[r²SCAN shifted to the HSE06 gap] InTiSbO6 (P-31c, #163): long-wavelength index of refraction = 2.09, high-frequency dielectric constant = 4.35, refractive index at 589 nm = 2.14, birefringence Δn at long wavelengths = 0.123, Δn at 589 nm = 0.132, reciprocal dispersive power = 25
[r²SCAN+rVV10 shifted to the HSE06 gap] Rb2LiScBr6 (Fm-3m, #225): long-wavelength index of refraction = 1.83, high-frequency dielectric constant = 3.34, refractive index at 589 nm = 1.87, reciprocal dispersive power = 24, E_onset (direct absorption, α = 1/μm) = 4.46 eV, calculated absorption onset relative to the band gap = 0.11 eV
[r²SCAN+rVV10 shifted to the HSE06 gap] ZnGaCl4 (P-1): long-wavelength index of refraction = 1.83, high-frequency dielectric constant = 3.34, refractive index at 589 nm = 1.87, birefringence Δn at long wavelengths = 0.062, Δn at 589 nm = 0.076, reciprocal dispersive power = 28
[r²SCAN+rVV10 shifted to the HSE06 gap] TlCeZnTe3 (Cmcm, #63): long-wavelength index of refraction = 2.72, high-frequency dielectric constant = 7.40, refractive index at 589 nm = 2.95, birefringence Δn at long wavelengths = 0.103, Δn at 589 nm = 0.138, E_onset (direct absorption, α = 1/μm) = 2.85 eV
[r²SCAN shifted to the HSE06 gap] CaSnTeO6 (P312): long-wavelength index of refraction = 1.81, high-frequency dielectric constant = 3.28, refractive index at 589 nm = 1.84, birefringence Δn at long wavelengths = 0.061, Δn at 589 nm = 0.064, reciprocal dispersive power = 45
[r²SCAN+rVV10 shifted to the HSE06 gap] CsNa2SbS4 (I-42m, #121): long-wavelength index of refraction = 1.98, high-frequency dielectric constant = 3.92, refractive index at 589 nm = 2.06, birefringence Δn at long wavelengths = 0.025, Δn at 589 nm = 0.027, reciprocal dispersive power = 17
[r²SCAN shifted to the HSE06 gap] Cs3EuSb2O6 (P-3m1, #164): long-wavelength index of refraction = 1.90, high-frequency dielectric constant = 3.61, refractive index at 589 nm = 2.08, birefringence Δn at long wavelengths = 0.111, Δn at 589 nm = 0.224, E_onset (direct absorption, α = 1/μm) = 2.46 eV
[r²SCAN shifted to the HSE06 gap + spin-orbit coupling] beryllium polonide (P63mc, #186): long-wavelength index of refraction = 2.88, high-frequency dielectric constant = 8.32, refractive index at 589 nm = 3.23, birefringence Δn at long wavelengths = 0.051, Δn at 589 nm = 0.137, E_onset (direct absorption, α = 1/μm) = 1.91 eV